{"formula": "HfTiCoIn", "sg": "P4mm, #99", "case": "-2% strain applied along the [110] axis", "xc": "PBEsol+DMFT", "Sommerfeld coefficient [mJ/(mol K²)]": 17.408}
{"formula": "V5Se2", "sg": "I4/mmm, #139", "xc": "PBEsol+DMFT", "Sommerfeld coefficient [mJ/(mol K²)]": 19.187}
{"formula": "Ti3Sb(111) surface", "sg": "Pm-3m, #221", "case": "4.7 Å thick", "xc": "PBEsol+DMFT", "Sommerfeld coefficient [mJ/(mol K²)]": 24.152}
{"formula": "HfTi2N", "sg": "Cmmm, #65", "xc": "PBEsol+DMFT", "Sommerfeld coefficient [mJ/(mol K²)]": 3.880}
{"formula": "LaZrNi2", "sg": "Amm2, #38", "xc": "PBEsol+DMFT", "Sommerfeld coefficient [mJ/(mol K²)]": 9.608}
{"formula": "NbSnPtSe6", "sg": "R3, #146", "case": "at 1 GPa", "xc": "PBEsol+DMFT", "Sommerfeld coefficient [mJ/(mol K²)]": 10.674}
{"formula": "PdNb2Se6", "sg": "C2/m", "case": "-1.5% biaxial strain in the (100) plane, other dimensions held", "xc": "PBEsol+DMFT", "Sommerfeld coefficient [mJ/(mol K²)]": 4.995}
{"formula": "Ta4Ru", "sg": "I4/m, #87", "xc": "PBEsol+DMFT", "Sommerfeld coefficient [mJ/(mol K²)]": 7.325}
{"formula": "BaNiRhP2", "sg": "I-4m2, #119", "xc": "PBEsol+DMFT", "Sommerfeld coefficient [mJ/(mol K²)]": 10.465}
{"formula": "Y2CoPdC", "sg": "P4/mmm, #123", "xc": "PBEsol+DMFT", "Sommerfeld coefficient [mJ/(mol K²)]": 7.360}
{"formula": "NbZnCd2", "sg": "P4/mmm, #123", "xc": "PBEsol+DMFT", "Sommerfeld coefficient [mJ/(mol K²)]": 4.280}
{"formula": "Lu2IrCo", "sg": "P4/mmm, #123", "case": "at 2.5 GPa", "xc": "PBEsol+DMFT", "Sommerfeld coefficient [mJ/(mol K²)]": 10.112}
{"formula": "Nb2Fe3Co", "sg": "P63/mmc, #194", "xc": "PBEsol+DMFT", "Sommerfeld coefficient [mJ/(mol K²)]": 31.224}
{"formula": "CoPtNiSi3", "sg": "Pmm2, #25", "case": "-3.6% strain applied along the [100] axis", "xc": "PBEsol+DMFT", "Sommerfeld coefficient [mJ/(mol K²)]": 8.760}
{"formula": "ZrNi4Cu", "sg": "F-43m, #216", "xc": "PBEsol+DMFT", "Sommerfeld coefficient [mJ/(mol K²)]": 12.600}
{"formula": "Zr3Ti2Zn", "case": "(110) film, about 9 Å thick", "xc": "PBEsol+DMFT", "Sommerfeld coefficient [mJ/(mol K²)]": 23.634}
{"formula": "B20 CrGe", "sg": "P213", "case": "at 6 GPa", "xc": "PBEsol+DMFT", "Sommerfeld coefficient [mJ/(mol K²)]": 11.548}
{"formula": "CuClI", "sg": "P-1, #2", "xc": "PBEsol+DMFT", "Sommerfeld coefficient [mJ/(mol K²)]": 2.625}
{"formula": "B2 CoAl", "sg": "Pm-3m", "xc": "PBEsol+DMFT", "Sommerfeld coefficient [mJ/(mol K²)]": 2.120}
{"formula": "HfTiIn", "sg": "P4/nmm", "xc": "PBEsol+DMFT", "Sommerfeld coefficient [mJ/(mol K²)]": 7.560}
{"formula": "NiPt3", "sg": "P4/nmm, #129", "xc": "PBEsol+DMFT", "Sommerfeld coefficient [mJ/(mol K²)]": 22.260}
{"formula": "CoPdCuSn", "sg": "P3m1", "case": "(11-20) surface, 5.8 Å film", "xc": "PBEsol+DMFT", "Sommerfeld coefficient [mJ/(mol K²)]": 45.68}
{"formula": "Co7Ag", "sg": "P-6m2, #187", "case": "+1.2% strain applied along the [11-20] axis", "xc": "PBEsol+DMFT", "Sommerfeld coefficient [mJ/(mol K²)]": 176.72}
{"formula": "YFe2GeP", "sg": "I4mm", "case": "+2.4% uniaxial strain along [110], other dimensions held", "xc": "PBEsol+DMFT", "Sommerfeld coefficient [mJ/(mol K²)]": 7.820}
{"formula": "Ir4CoAl5", "sg": "P4/mmm, #123", "case": "(001) biaxial strain, ε = +1.2%", "xc": "PBEsol+DMFT", "Sommerfeld coefficient [mJ/(mol K²)]": 7.81}
{"formula": "CoPt12Ni3", "sg": "P4/mmm, #123", "xc": "PBEsol+DMFT", "Sommerfeld coefficient [mJ/(mol K²)]": 157.17}
{"formula": "TaTi3Mn8Al4", "sg": "Pm-3m", "xc": "PBEsol+DMFT", "Sommerfeld coefficient [mJ/(mol K²)]": 176.5}
{"formula": "MoIr2Co", "sg": "Ama2, #40", "case": "+3% strain applied along the [100] axis", "xc": "PBEsol+DMFT", "Sommerfeld coefficient [mJ/(mol K²)]": 12.140}
{"formula": "TiPt2Se5Te", "sg": "Cm, #8", "case": "at 6 GPa", "xc": "PBEsol+DMFT", "Sommerfeld coefficient [mJ/(mol K²)]": 2.709}
{"formula": "Pt5Ni(010) surface", "sg": "Cmmm, #65", "case": "11.6 Å thick", "xc": "PBEsol+DMFT", "Sommerfeld coefficient [mJ/(mol K²)]": 30.960}
{"formula": "TiCu2Ga", "sg": "P4/mmm, #123", "xc": "PBEsol+DMFT", "Sommerfeld coefficient [mJ/(mol K²)]": 11.948}
{"formula": "LaRu2Si2N", "sg": "I4/mmm, #139", "xc": "PBEsol+DMFT", "Sommerfeld coefficient [mJ/(mol K²)]": 3.678}